Simulation summary

r2SCAN predicts that the 121Sb Mössbauer spectrum of Zr4InSbN2 (P-6m2) has an isomer shift against InSb (Sb) of 0.84 mm/s, a quadrupole coupling (Sb) of 5.00 mm/s, a field gradient Vzz (Sb) of -11.4 ×10²¹ V/m² and a field gradient's asymmetry (Sb) of 0.00.
r2SCAN predicts that the 121Sb Mössbauer spectrum of Y6SbP2Se3 (C2/m) has an isomer shift against InSb (Sb) of 1.65 mm/s, a quadrupole coupling (Sb) of -0.62 mm/s, a field gradient Vzz (Sb) of 1.42 ×10²¹ V/m² and a field gradient's asymmetry (Sb) of 0.72.
r2SCAN gives antimony-121 Mössbauer spectra of Au₆SnSb (I4/mmm, No. 139) an isomer shift against InSb (Sb) of -3.20 mm/s, a quadrupole coupling (Sb) of 3.78 mm/s, a field gradient Vzz (Sb) of -8.63 ×10²¹ V/m² and a field gradient's asymmetry (Sb) of 0.05.
r2SCAN+rVV10 predicts that the 121Sb Mössbauer spectrum of CsTl4Sb2 (Cmmm) has an isomer shift against InSb (Sb) of -1.45 mm/s, a quadrupole coupling (Sb) of -10.70 mm/s, a field gradient Vzz (Sb) of 24.4 ×10²¹ V/m² and a field gradient's asymmetry (Sb) of 0.17.